## NbCuS3 [Pnma], Cl substituting for S, site 4c at 0.42 0.25 0.1
r²SCAN with HSE06 band edges results
remark: further charges may be stable
unpaired-spin count for q = +1: 0.00
unpaired-spin count for q = 0: 1

## O1-nickel dioxide [P-3m1], O monovacancy
r²SCAN+rVV10 with HSE06 band edges results
unpaired-spin count for q = +1: 1
unpaired-spin count for q = 0: 0.00
unpaired-spin count for q = -1: 1

## zirconium silicate (ZrSiO4) [I41/amd], Co substituting for Zr
r²SCAN with HSE06 band edges results
remark: further charges may be stable
unpaired-spin count for q = +2: 1
unpaired-spin count for q = 0: 5
unpaired-spin count for q = -1: 4
unpaired-spin count for q = -2: 3
unpaired-spin count for q = -3: 2

## NiCa4O6 [R-3c], F substituting for O
r²SCAN with HSE06 band edges results
remark: further charges may be stable
unpaired-spin count for q = +1: 0.00
unpaired-spin count for q = 0: 1

## cubic gallium arsenide, Hf substituting for Ga
r²SCAN with HSE06 band edges results
unpaired-spin count for q = +1: 0.00
unpaired-spin count for q = 0: 1

## Sn2Zn2AsP3 [C2], Zn monovacancy
r²SCAN with HSE06 band edges results
unpaired-spin count for q = +2: 0.00
unpaired-spin count for q = +1: 1
unpaired-spin count for q = 0: 0.00
unpaired-spin count for q = -2: 0.00

## BeZn3Te4 [I-42m], native Te interstitial
r²SCAN+rVV10 with HSE06 band edges results
remark: further charges may be stable
unpaired-spin count for q = +1: 1
unpaired-spin count for q = 0: 0.00
unpaired-spin count for q = -2: 0.00

## Sn2Mg2As3P [C2], P monovacancy
r²SCAN+rVV10 with HSE06 band edges results
unpaired-spin count for q = +1: 0.00
unpaired-spin count for q = 0: 1
unpaired-spin count for q = -1: 0.00

## VCu3Te3S [R3m], vanadium monovacancy
r²SCAN with HSE06 band edges results
unpaired-spin count for q = -1: 2
unpaired-spin count for q = -2: 1

## titanium trisulfide (TiS3) [P21/m], N substituting for S, site 2e at 0.62 0.25 0.83
r²SCAN+rVV10 with HSE06 band edges results
unpaired-spin count for q = 0: 1
unpaired-spin count for q = -1: 0.00

## ZrRhNaO4 [Imma], Nb substituting for Zr
r²SCAN with HSE06 band edges results
unpaired-spin count for q = +1: 0.00
unpaired-spin count for q = 0: 1
unpaired-spin count for q = -1: 0.00

## zircon scandium vanadate, Cl substituting for O
r²SCAN with HSE06 band edges results
remark: further charges may be stable
unpaired-spin count for q = +1: 0.00
unpaired-spin count for q = 0: 1

## lithium peroxide (Li2O2) [C2/m], S substituting for O
r²SCAN with HSE06 band edges results
remark: further charges may be stable
unpaired-spin count for q = +1: 1
unpaired-spin count for q = 0: 0.00

## ordered Cd0.875Zn0.125Te [F-43m], Ni substituting for Zn
r²SCAN+rVV10 with HSE06 band edges results
unpaired-spin count for q = +1: 3
unpaired-spin count for q = 0: 2
unpaired-spin count for q = -1: 1

## WV2O8 [Cm], native vanadium interstitial
r²SCAN with HSE06 band edges results
remark: further charges may be stable
unpaired-spin count for q = +5: 0.00
unpaired-spin count for q = +4: 1

## K4Nb8SiO34P4 [P-4m2], native Nb interstitial
r²SCAN with HSE06 band edges results
remark: By its imaginary polar vibration the perfect crystal would distort at 0 K, and these numbers are for the undistorted form
unpaired-spin count for q = +5: 0.00
unpaired-spin count for q = +4: 1
unpaired-spin count for q = +3: 0.00
unpaired-spin count for q = +1: 0.00

## Al2SrSb2O7 [R32], Sb-on-Al antisite defect
r²SCAN with HSE06 band edges results
remark: further charges may be stable
unpaired-spin count for q = +2: 0.00
unpaired-spin count for q = +1: 1
unpaired-spin count for q = 0: 0.00

## NiSrF6 [R-3m], O substituting for F
r²SCAN with HSE06 band edges results
unpaired-spin count for q = +1: 0.00
unpaired-spin count for q = 0: 1

## TiSnO4 [I41md], N on O's site, site 8b at 0 0.2 0.24
r²SCAN with HSE06 band edges results
unpaired-spin count for q = 0: 1
unpaired-spin count for q = -1: 0.00

## zinc orthostannate (Zn2SnO4) [Cmmm], Al substituting for Sn
r²SCAN with HSE06 band edges results
unpaired-spin count for q = 0: 1
unpaired-spin count for q = -1: 0.00

## ordered MoSe1.5S0.5 [P3m1], N substituting for Se, site 1b at 1/3 2/3 0.87
r²SCAN+rVV10 with HSE06 band edges results
unpaired-spin count for q = 0: 1
unpaired-spin count for q = -1: 0.00

## Zr2WO4(PO4)2 [Pbcn], Zr on W's site
r²SCAN with HSE06 band edges results
unpaired-spin count for q = +1: 1
unpaired-spin count for q = 0: 0.00
unpaired-spin count for q = -1: 1
unpaired-spin count for q = -2: 0.00

## LiCsCN2 [P2/c], Sr substituting for Cs
r²SCAN with HSE06 band edges results
unpaired-spin count for q = +1: 0.00
unpaired-spin count for q = 0: 1
unpaired-spin count for q = -1: 0.00

## β-NaFeO2-type zinc germanium nitride, native Ge interstitial
r²SCAN with HSE06 band edges results
remark: further charges may be stable
unpaired-spin count for q = +4: 0.00
unpaired-spin count for q = +2: 0.00
unpaired-spin count for q = +1: 1
unpaired-spin count for q = 0: 0.00
unpaired-spin count for q = -1: 1